First-principles data

- Mg3Zn5O8 (Amm2): MACE-MPA-0 (machine-learned potential) cell volume (32 atoms) 394.6 Å³